TaTeS in P21/m by HSE -> computed band gap 0.00 eV